In2Sc3P5 (space group C2/m) / r²SCAN+D3(BJ) / cell volume V: 388.9 Å³ / number of atoms in the cell: 20
Na4Al3Ge3O12Br (space group P-43n) / r²SCAN / cell volume (46 atoms): 751.2 Å³
Nb4ZrN5 (space group #166) / GGA-PBEsol / unit cell volume (hexagonal axes): 321.7 Å³ / number of atoms in the cell: 30 / volume per atom: 10.72 Å³
SrZnAsBr (space group #166) / r²SCAN+rVV10 / cell volume V (hexagonal axes): 647.0 Å³ / number of atoms in the cell: 24
HfSiO4 (space group #216) / GGA-PBEsol / unit cell volume (Z = 4): 554.7 Å³
K2FeVBr6 (space group #14) / r²SCAN+U / cell volume (20 atoms): 566.0 Å³
ErThRh2Ga4 (space group Amm2) / r²SCAN / cell volume V (Z = 2): 295.2 Å³ / volume per atom: 18.45 Å³
alpha-Ga2O3 (space group #167) / GGA-PBEsol / unit-cell volume (hexagonal axes, 30 atoms): 292.1 Å³
K3Na3Bi2 (space group P3m1) / HSE / volume of the unit cell (8 atoms): 301.5 Å³
rh-In2O3 / SevenNet-0+D3(BJ) (machine-learned potential) / unit cell volume (hexagonal axes, 30 atoms): 391.5 Å³
SnGe2O3 (space group #139) / SevenNet-0 (machine-learned potential) / volume of the unit cell: 205.7 Å³ / number of atoms in the cell: 12
ordered Cu5Al0.5In0.5 (space group #189) / r²SCAN / volume of the unit cell: 149.7 Å³ / number of atoms in the cell: 12
Li3As (space group P63/mmc) / PET-MAD-S 1.6 (machine-learned potential) / unit cell volume (Z = 2): 127.3 Å³
NdOBr (space group #67) / MACE-MPA-0 (machine-learned potential) / volume of the conventional unit cell: 249.2 Å³ / number of formula units Z: 4
Cs3Bi2Cl9 (space group #164) / r²SCAN+rVV10 / unit cell volume (14 atoms): 462.3 Å³ / volume per atom: 33.02 Å³
ordered Hf0.5Ti0.5Pd2 (space group #131) / GGA-PBEsol / unit-cell volume: 376.5 Å³ / number of atoms in the cell: 24
TlLu2S2I3 (space group #44) / GGA-PBE / unit cell volume: 656.0 Å³ / number of formula units Z: 2
MgMoRh2 (space group P4/mmm) / GGA-PBEsol / cell volume V: 58.06 Å³ / number of formula units Z: 1 / volume per atom: 14.52 Å³
Zr3CuAs (space group #63) / HSE (remark: doubtful: it relaxed to a cell whose proportions differ from the given one's by over 8%) / cell volume: 409.5 Å³ / number of formula units Z: 4
orthorhombic Cu3Ge / r²SCAN / volume of the unit cell (8 atoms): 99.09 Å³
ZrIrSi (space group #62) / r²SCAN / unit-cell volume (12 atoms): 192.5 Å³
PbCdSnSe3 (space group #156) / HSE / unit cell volume (Z = 1): 159.0 Å³
SrMg2As2 (space group #164) / r²SCAN / conventional cell volume (Z = 1): 125.0 Å³
delafossite AgInO2 / GGA-PBEsol (remark: doubtful: it relaxed to a cell whose proportions differ from the given one's by over 8%) / unit cell volume (hexagonal axes, Z = 3): 175.9 Å³